compound  space group  functional  result
RbPb4Bi3  R-3m  r²SCAN  unit cell volume (hexagonal axes, Z = 6) 1735 Å³
CdRhTe  F-43m, no. 216  SevenNet-l3i5 (machine-learned potential)  conventional cell volume (12 atoms) 264.4 Å³; volume per atom 22.03 Å³
WFe2B2  P42/mnm  r²SCAN  conventional cell volume 195.2 Å³; number of atoms in the cell 20
LiPd2Cu  Fm-3m, no. 225  r²SCAN  volume of the unit cell (Z = 4) 209.8 Å³
RbCuZrSe3  Cmcm, no. 63  revPBE+D3  unit cell volume 579.4 Å³; number of atoms in the cell 24
SnAsO4F  C2/m  GGA-PBEsol  unit cell volume (Z = 4) 403.1 Å³
Cd6S2SeTe3  P3m1, no. 156  GGA-PBEsol  unit cell volume (12 atoms) 359.1 Å³
CrV2ScN  P4/mmm  GGA-PBEsol  unit cell volume 61.85 Å³; number of formula units Z 1; volume per atom 12.37 Å³